Calculated properties

Cs1 Na2 O6 Rb1 Ti2 [Amm2], +3.6% uniaxial strain along [100], other dimensions held | MACE-MPA-0 (machine-learned potential) | strain-induced change in total energy 11.98 meV per atom | uniaxial normal stress (compression negative) 6.383 GPa
Ba2PtIn6 [P-3m1] | r2SCAN meta-GGA | Drude plasma energy ħΩ_p 3.45 eV | RMS Fermi velocity 4.76 ×10⁵ m/s | ρ0 × λ 22.0 ×10⁻¹⁶ Ω m² | minimum unscreened plasma frequency 3.41 eV | maximum plasma energy ħω_p 3.53 eV | ρ0λ along the best axis 21.8 ×10⁻¹⁶ Ω m²
Al8 Co4 Mg1 [I4/mmm] | r2SCAN meta-GGA | shear elastic modulus 79.4 GPa | Young's modulus 199 GPa | Poisson's ratio 0.25 | density 4.44 g/cm³ | bulk modulus of elasticity 133 GPa | elastic anisotropy (universal index) 0.19
B2 C2 Ca1 [I4/mcm] | Boltzmann equation in the hybrid HSE06 | coherence fraction κC/κL at 300 K (HSE06, BTE) 1.04 % | lattice thermal conductivity anisotropy ratio κ_max/κ_min at 300 K (BTE, HSE06) 3.33 | lattice thermal conductivity along the least conductive direction at 300 K (BTE, HSE06) 14.17 W m-1 K-1 | mean relative phonon linewidth at 300 K (BTE, HSE06) 0.53 % | orientation-averaged phonon thermal conductivity at 300 K calculated with the HSE06 hybrid functional 36.1 W m-1 K-1
Mo2 Nb1 Si2 V3 [Pmm2] | HSE06 hybrid DFT | volume per atom 13.9 Å^3/atom
AmTe [Fm-3m] | r²SCAN+rVV10 | saturation magnetic polarisation Js 1.23 T | spin polarization at EF 82 %
Mn1 O4 V1 [Imma] | r²SCAN+U | net spin moment 0.00 Bohr magnetons per atom
pyrite-type PtP2 [Pa-3] | r2SCAN meta-GGA | effective longitudinal optical phonon frequency 40 meV
Co2 In5 Sc2 Zr2 [P2/m] | r2SCAN meta-GGA | elastic stiffness C11 147 GPa | elastic stiffness C12 57.4 GPa | elastic stiffness C13 56.0 GPa | elastic stiffness C22 140 GPa | elastic stiffness C23 52.4 GPa | elastic stiffness C33 155 GPa
Ge1 Hf2 [I4/mcm], (211) surface plane | r²SCAN+rVV10 | surface energy γ 2.32 J m⁻²
YSi2 [P6/mmm] | r2SCAN meta-GGA | free-carrier plasma energy without interband screening 7.04 eV | lowest bare plasma energy over all polarisations 5.28 eV | lowest plasmon energy ħω_pl 15.87 eV | plasmonic quality factor −ε1/ε2 at 633 nm 0.85 | opaque-surface solar absorptance α_sol 30 % | VLT (10 nm film) 21 %
HfZrSe2Te2 [P-3m1] | rVV10 | lowest ω_opt(Γ) (< 0 if imaginary) 22.08 1/cm
Cr1 F6 Mn2 [P42/mnm] | r²SCAN+U | critical temperature for antiferromagnetic order 33 K | mean-field ordering temperature 50 K | θCW -39 K | magnon energy bandwidth 6.1 meV | maximum magnon velocity v_max 1.5 km/s | minimum magnon velocity v_min 1.0 km/s
C17H8AgF3N2O3S [P-1] | r²SCAN+rVV10 | n(Ag 4d) per atom summed over filled states 9.8 | DOS-weighted average of E − E_VBM over occupied Ag 4d states -1.62 eV | n(C 2p) per atom summed over filled states 2.7 | DOS-weighted average of E − E_VBM over occupied C 2p states -5.08 eV | n(O 2p) per atom summed over filled states 4.9 | DOS-weighted average of E − E_VBM over occupied O 2p states -3.48 eV
Pt9 V1 Zr2 [P4/mmm] | r2SCAN meta-GGA | volume per atom 15.8 Å^3/atom
ZnHg4Se2Te3 [I-4m2], -0.5% biaxial strain in the (001) plane | HSE06 hybrid DFT | computed Eg (direct) 0.159 eV
ScHf3Ru4 [Pmmm] | r2SCAN meta-GGA | CIELAB lightness L* 76 | a* coordinate in CIELAB color space 3 | b* value 5 | C*ab 6
Cl1 O6 Sr1 Tl1 [P312] | r2SCAN meta-GGA (remark: doubtful: two programs disagree under PBEsol) | ΔEf -0.54 eV per atom
Y6IrO12 [R-3] | r2SCAN meta-GGA | lattice vibrational free energy at 50 K 62 meV per atom | lattice vibrational free energy at 100 K 61 meV per atom | lattice vibrational free energy at 200 K 52 meV per atom | lattice vibrational free energy at 298 K 35 meV per atom | lattice vibrational free energy at 600 K -54 meV per atom | lattice vibrational free energy at 1000 K -227 meV per atom
Ag2 Ca3 La1 [Pmc21] | r2SCAN meta-GGA | nearest-neighbour bond length d(Ca–Ag) 3.09 Å | nearest-neighbour bond length d(La–Ag) 3.24 Å
Au2 Mg1 [C2/m] | r2SCAN meta-GGA | D(EF) with spin-orbit interaction 0.29 per eV per atom
Al1 Ga1 Mg2 Pt2 [P-6m2], 1 + 1 superlattice | r2SCAN meta-GGA | density of states within about 0.4 eV of the Fermi energy 0.290 states/eV per atom
HgBiAs [R3m] | rev-vdW-DF2, for its lowest face | γs 0.23 J m⁻² | WF 4.52 eV
C12H16Cl2CuN4O4 [P21/c] | r²SCAN+rVV10 | Vzz(Cu) -14.3 ×10²¹ V/m² | Cu-site field-gradient asymmetry parameter 0.24 | absolute value of the nuclear quadrupole coupling constant of copper 76.2 MHz | position of the highest-frequency peak in the copper NQR spectrum 38.5 MHz | Vzz(Cl) -2.32 ×10²¹ V/m² | Cl-site field-gradient asymmetry parameter 0.69
Mg1 O6 Te1 Ti1 [P-31c], CB electrons | r²SCAN + SOC | Seebeck coefficient α for a doping density of 1e+18/cm³ at 600 K -642 μV K⁻¹ | Seebeck coefficient α for a doping density of 1e+19/cm³ at 600 K -444 μV K⁻¹ | Seebeck coefficient α for a doping density of 1e+20/cm³ at 600 K -254 μV K⁻¹ | Seebeck coefficient α for a doping density of 1e+21/cm³ at 600 K -108 μV K⁻¹
Cd2TeSe [R3m] | HSE06 + SOC | Seebeck tensor component Saa at 600 K without doping -248 μV K⁻¹ | Seebeck tensor component Saa at 900 K without doping -191 μV K⁻¹ | c-axis Seebeck coefficient αc (undoped, T = 600 K) -694 μV K⁻¹ | c-axis Seebeck coefficient αc (undoped, T = 900 K) -490 μV K⁻¹
AuSe4S2Br2 [P-1] | r²SCAN+rVV10 | effective mass of holes at an angle of 19° to [1−10] 1.2 mₑ | hole mass 15° off the ab-plane normal 3.5 mₑ | effective mass of holes at an angle of 18° to [110] 17 mₑ
Ir1 Ni1 Y2 [P21/m] | r2SCAN meta-GGA | mean Bader effective charge QB of Y 1.61 e | mean Bader effective charge QB of Ni -1.11 e | mean Bader effective charge QB of Ir -2.11 e
B2 Mo1 Rh5 Sc2 [P4/mbm] | r2SCAN meta-GGA | n(Sc 3d) per atom summed over filled states 1.7 | mean energy of the filled scandium 3d states measured from the Fermi level -3.05 eV | n(Mo 4d) per atom summed over filled states 5.1 | mean energy of the filled molybdenum 4d states measured from the Fermi level -2.86 eV | n(Rh 4d) per atom summed over filled states 8.2 | mean energy of the filled rhodium 4d states measured from the Fermi level -3.59 eV
Co1 Cr1 P1 Pt4 [P4/mmm] | r2SCAN meta-GGA (remark: doubtful) | volume per atom 14.6 Å^3/atom
P6/mmm AlB2(10-11) on Pca21 HfO2(110) | r²SCAN+rVV10 (remark: this method failed a lab check: work of separation) | ideal work of separation (W_sep) 1.80 J m⁻²
Bi2 Ge1 O5 [Cmc21] | HSE06 hybrid DFT | onset of the high-absorption region (α ≥ 10/μm) 5.071 eV | reflectivity at 589 nm 13.92 % | n at 589 nm 2.190 | extinction coefficient k at 589 nm 0.000 | n at 193 nm 2.586 | extinction coefficient k at 193 nm 1.451